1. (130)-oriented CuGd2RbS4 surface in Cmcm, outermost layer a half layer of Cu, subsurface Rb: r²SCAN displacement of surface copper atoms away from the middle of the slab -0.56 Å
2. (010)-oriented In2Te surface in Cmcm, outermost layer Te, subsurface In: r2SCAN+rVV10 displacement of surface tellurium atoms away from the middle of the slab 0.12 Å
3. (100)-oriented Ti3Ge surface in I-4, outermost layer Ti, subsurface Ge and Ti: r²SCAN displacement of surface titanium atoms away from the middle of the slab -0.23 Å
4. (10-1)-oriented Bi2S6O21 surface in P-1, outermost layer O, subsurface O (out of S2O2), O, O, S2O (out of S2O2) and 2 O: r²SCAN displacement of surface oxygen atoms away from the middle of the slab 0.10 Å
5. (103)-oriented Ni2CaSi2 surface in I4/mmm, outermost layer Ni, subsurface Si: r²SCAN displacement of surface nickel atoms away from the middle of the slab -0.31 Å
6. (001)-oriented Ir2TbSi2 surface in I4/mmm, outermost layer a half layer of Tb, subsurface Si: r²SCAN displacement of surface terbium atoms away from the middle of the slab -0.35 Å
7. (110)-oriented c-BN surface, outermost layer a half layer of BN, subsurface BN: r²SCAN displacement of surface boron atoms away from the middle of the slab -0.14 Å, displacement of surface nitrogen atoms away from the middle of the slab 0.01 Å
8. (10-10)-oriented Al2Ti6N surface in P-3m1, outermost layer TiAl, subsurface 2 Ti: r²SCAN displacement of surface aluminum atoms away from the middle of the slab -0.01 Å, displacement of surface titanium atoms away from the middle of the slab 0.01 Å
9. (130)-oriented HfSe3 surface in Cmcm, outermost layer Se, subsurface Se and HfSe: r2SCAN+rVV10 displacement of surface selenium atoms away from the middle of the slab 0.02 Å
10. YAu3 in Pmmn, (010) surface, ending in half a plane of YAu over Au: r²SCAN displacement of surface yttrium atoms away from the middle of the slab -0.25 Å, displacement of surface gold atoms away from the middle of the slab -0.15 Å
11. (001)-oriented stannite SnMnCu2S4 surface in I-42m, outermost layer a half layer of Cu, subsurface 2 S: r²SCAN displacement of surface copper atoms away from the middle of the slab -1.10 Å
12. (0001)-oriented Ga2SrBaSi2 surface in P-3m1, outermost layer a half layer of Ba, subsurface Ga: r²SCAN displacement of surface barium atoms away from the middle of the slab -0.16 Å
13. (100)-oriented Au2S surface in Pn-3m, outermost layer a half layer of Au, subsurface S: r²SCAN displacement of surface gold atoms away from the middle of the slab -1.71 Å
14. Zn2V2O7 in P-1, (01-1) surface, ending in O over 2 O: r²SCAN displacement of surface oxygen atoms away from the middle of the slab -0.22 Å
15. Zn3In2O6 in P21/m, (001) surface, ending in 3 O over 3 Zn: r²SCAN displacement of surface oxygen atoms away from the middle of the slab 0.06 Å
16. (100)-oriented In2CuBa8 surface in C2/m, outermost layer a half layer of Cu, subsurface Ba: r²SCAN displacement of surface copper atoms away from the middle of the slab -1.02 Å
17. Ho2Cu2In in P4/mbm, (201) surface, ending in Cu over Ho: r²SCAN displacement of surface copper atoms away from the middle of the slab -0.22 Å
18. (100)-oriented SnYF7 surface in P2_1, outermost layer F, subsurface F and F: r²SCAN displacement of surface fluorine atoms away from the middle of the slab 0.06 Å
19. KAgF4 in I4/mcm, (100) surface, ending in 2 F over KAg: r²SCAN displacement of surface fluorine atoms away from the middle of the slab -0.10 Å
20. (0001)-oriented CuSrAs surface in P6_3/mmc, outermost layer a half layer of Sr, subsurface CuAs: r²SCAN (remark: The ionisation energy lies outside the usual range, so it may be wrong) displacement of surface strontium atoms away from the middle of the slab -0.34 Å
21. (114)-oriented Sn4Au4Sr3 surface in Immm, outermost layer Au, subsurface Au and Sn: r²SCAN displacement of surface gold atoms away from the middle of the slab -0.51 Å
22. (100)-oriented In4AuRh surface in P4/mmm, outermost layer a half layer of AuIn2, subsurface RhIn2: r²SCAN displacement of surface gold atoms away from the middle of the slab -0.21 Å, displacement of surface indium atoms away from the middle of the slab -0.13 Å
23. (100)-oriented SnGaCuS4 surface in I-4, outermost layer a half layer of S, subsurface a half layer of S and CuGaSn: r²SCAN displacement of surface sulfur atoms away from the middle of the slab -0.08 Å
24. (10-14)-oriented SnSb2Te4 surface in R-3m, outermost layer a half layer of Sn, subsurface Te: r2SCAN+rVV10 displacement of surface tin atoms away from the middle of the slab -0.14 Å
25. (10-11)-oriented In2Ti2N surface in R-3m, outermost layer a half layer of N, subsurface Ti: r²SCAN displacement of surface nitrogen atoms away from the middle of the slab -0.37 Å
26. Au4In in C2/m, (111) surface, ending in Au4In over Au4In: r²SCAN displacement of surface gold atoms away from the middle of the slab -0.01 Å, displacement of surface indium atoms away from the middle of the slab 0.21 Å
27. (10-10)-oriented AlMnLa3S7 surface in P6_3, outermost layer S, subsurface S and La: r²SCAN displacement of surface sulfur atoms away from the middle of the slab -0.13 Å
28. L10 FePt in P4/mmm, (100) surface, ending in half a plane of Fe over Pt: r²SCAN displacement of surface iron atoms away from the middle of the slab -0.25 Å
29. BaAg2Sn2 in I4/mmm, (103) surface, ending in Ag over Sn: r²SCAN displacement of surface silver atoms away from the middle of the slab -0.56 Å
30. (001)-oriented Sn2Sr3O7 surface in Cmcm, outermost layer a half layer of O, subsurface Sr3Sn2O3: r²SCAN displacement of surface oxygen atoms away from the middle of the slab -0.34 Å
31. SrS in Pm-3m, (110) surface, ending in SrS over SrS: r²SCAN displacement of surface strontium atoms away from the middle of the slab -0.10 Å, displacement of surface sulfur atoms away from the middle of the slab -0.02 Å
32. (101)-oriented CuCa2 surface in Pnma, outermost layer Ca, subsurface Ca and Ca: r2SCAN+rVV10 displacement of surface calcium atoms away from the middle of the slab -0.11 Å